Simulation summary

Ti2CrGe in F-43m by r2SCAN meta-GGA → theoretical density 6.02 g/cc, cohesive energy 4.52 eV/atom, N(EF) 0.026 per eV per atom
amorphous Ge–Sb–Te (29 at.% Ge, 24 at.% Sb and 47 at.% Te) by a learned potential → mass per unit volume 5.732 g/cc, number of atoms per unit volume 31.310 atoms/nm³, mean coordination number ⟨r⟩ 3.177
TaWN in P4/nmm by r2SCAN meta-GGA → theoretical density 16.88 g/cc, energy relative to the most stable decomposition products 78 meV/atom, cohesive energy 7.73 eV/atom, N(EF) 0.22 per eV per atom
Sr3Nd4O9 in Cc by r2SCAN0 → theoretical density 6.67 g/cc, energy relative to the most stable decomposition products 41 meV/atom
VPd3 in P6_3/mmc by r2SCAN meta-GGA → theoretical density 10.58 g/cc, nearest-neighbor distance averaged over all atoms 2.711 Å, a-axis length 5.475 Å, unit-cell parameter c 4.478 Å, avg. NN distance at the Pd site (12 neighbors) 2.741 Å
Mg2YAu2 in I4/mmm by r2SCAN meta-GGA → theoretical density 8.277 g/cc, nearest-neighbor distance averaged over all atoms 2.829 Å, a-axis length 4.090 Å, unit-cell parameter c 12.75 Å, average Au-site bond length (first coordination sphere) 2.736 Å
CuCr3O8 in C2/m by r2SCAN+U → theoretical density 4.10 g/cc
TmIn3Al8P12 in P1 by r2SCAN meta-GGA → theoretical density 3.41 g/cc, energy relative to the most stable decomposition products 73 meV/atom
amorphous gallium tantalum oxide (Ta/(Ga+Ta) = 0.5) by r2SCAN+rVV10 (remark: a learned potential made the glass) → density (d) 6.558 g/cc, elastic modulus (E) 93.495 GPa, average coordination number of the cations 5.059, average bond length d_avg 1.929 Å, formation energy E_f -2.582 eV/atom
Sn2Zn2TeSSe2 in P3m1, 1 + 1 superlattice by r2SCAN+rVV10 → theoretical density 5.151 g/cc, nearest-neighbor distance averaged over all atoms 2.568 Å, a-axis length 3.994 Å, unit-cell parameter c 16.00 Å, mean separation ⟨d⟩ between sulfur and its 3 closest neighbors 2.331 Å, mean separation ⟨d⟩ between tellurium and its 3 closest neighbors 2.512 Å
Sc3TiO6 in Ia-3 by r2SCAN meta-GGA → theoretical density 3.98 g/cc, energy relative to the most stable decomposition products 15 meV/atom, cohesive energy 7.05 eV/atom
amorphous Ge34Te66 by a learned potential → mass per unit volume 5.308 g/cc, number of atoms per unit volume 29.350 atoms/nm³, mean coordination number ⟨r⟩ 2.797
Ca2MnPd3As4 in P-4m2 by r2SCAN meta-GGA → theoretical density 6.55 g/cc
SrNbO3 in Imma by r2SCAN meta-GGA → theoretical density 5.79 g/cc
ZrTiZn in P4/mmm by r2SCAN meta-GGA → theoretical density 6.207 g/cc, nearest-neighbor distance averaged over all atoms 2.837 Å, a-axis length 3.165 Å, unit-cell parameter c 10.92 Å, average Zn-site bond length (first coordination sphere) 2.903 Å
ordered CdGeAs1.5P0.5 in C2 by r2SCAN+rVV10 → theoretical density 5.37 g/cc, energy relative to the most stable decomposition products 2 meV/atom, cohesive energy 3.08 eV/atom
Ti2V2W2MoZn in P4mm by DFT-LDA → theoretical density 10.49 g/cc, energy relative to the most stable decomposition products 47 meV/atom, N(EF) 1.08 per eV per atom
L12 TaIr3 in Pm-3m by r2SCAN meta-GGA → theoretical density 21.24 g/cc, energy relative to the most stable decomposition products -160 meV/atom, cohesive energy 8.08 eV/atom, N(EF) 0.28 per eV per atom; vs expt.: density 20.6 g/cm³ (approximate)
ordered WBSe2.75S0.25 in P-3m1 by r2SCAN+rVV10 → theoretical density 7.49 g/cc, energy relative to the most stable decomposition products 15 meV/atom, cohesive energy 5.05 eV/atom
CsRbSe3 in Cmc2_1 by r2SCAN+rVV10 → theoretical density 4.33 g/cc, energy relative to the most stable decomposition products -4 meV/atom, cohesive energy 2.94 eV/atom
amorphous AlSrLuHfON (18.2 at.% Al, 10.2 at.% Sr, 8.4 at.% Lu, 7.6 at.% Hf, 36.1 at.% O and 19.5 at.% N) by r2SCAN+rVV10 (remark: a learned potential made the glass) → density (d) 5.944 g/cc, elastic modulus (E) 111.336 GPa, average coordination number of the cations 5.075, average bond length d_avg 2.194 Å, formation energy E_f -2.688 eV/atom
MgCr7(SO4)12 in P1 by r2SCAN+U → theoretical density 3.02 g/cc
FeCoPd14Be16 in Fm-3m by r2SCAN meta-GGA → theoretical density 8.43 g/cc, energy relative to the most stable decomposition products 17 meV/atom, cohesive energy 4.51 eV/atom, N(EF) 0.17 per eV per atom
amorphous silicon boron lanthanum oxide (B/(Si+B+La) = 0.15, La/(Si+B+La) = 0.15) by r2SCAN+rVV10 (remark: a learned potential made the glass) → density (d) 2.971 g/cc, elastic modulus (E) 67.886 GPa, average coordination number of the cations 4.271, average bond length d_avg 1.797 Å, formation energy E_f -3.036 eV/atom
amorphous In-Ga-Sn-O (cation ratio In:Ga:Sn = 64:21:15) by r2SCAN+rVV10 (remark: a learned potential made the glass) → density (d) 6.509 g/cc, elastic modulus (E) 110.549 GPa, average coordination number of the cations 5.442, average bond length d_avg 2.097 Å, formation energy E_f -1.823 eV/atom
gallium monosulfide in C2/m by rev-vdW-DF2 → theoretical density 3.84 g/cc, energy relative to the most stable decomposition products 29 meV/atom; vs expt.: GaS (hexagonal, P63/mmc): density 3.75 g/cm³
zincblende magnesium selenide in F-43m by r2SCAN meta-GGA → theoretical density 3.27 g/cc, energy relative to the most stable decomposition products 5 meV/atom, cohesive energy 3.59 eV/atom; vs expt.: MgSe (cubic): density 4.2 g/cm³; MgSe (phase not stated): cohesive energy 662 kJ/mol (heats of formation)
Nb5W3 in P4/mmm by r2SCAN meta-GGA → theoretical density 12.33 g/cc, energy relative to the most stable decomposition products 15 meV/atom, cohesive energy 7.02 eV/atom, N(EF) 0.85 per eV per atom
amorphous W–B–N (56 at.% W, 10 at.% B and 34 at.% N) by r2SCAN meta-GGA (remark: a learned potential made the glass) → mass per unit volume 14.6 g/cc
amorphous tin silicon zinc oxide (Si/(Sn+Si+Zn) = 0.27, Zn/(Sn+Si+Zn) = 0.07) by r2SCAN+rVV10 (remark: a learned potential made the glass) → density (d) 5.271 g/cc, elastic modulus (E) 93.945 GPa, average coordination number of the cations 5.189, average bond length d_avg 1.968 Å, formation energy E_f -2.013 eV/atom
amorphous Si46Sr27Zr20Al7 oxide by r2SCAN+rVV10 (remark: a learned potential made the glass) → density (d) 3.626 g/cc, elastic modulus (E) 77.9 GPa, average coordination number of the cations 5.18, average bond length d_avg 2.103 Å, formation energy E_f -3.26 eV/atom
Ge4Si5O18 in C2/c by r2SCAN meta-GGA → theoretical density 3.41 g/cc, energy relative to the most stable decomposition products 33 meV/atom, cohesive energy 5.79 eV/atom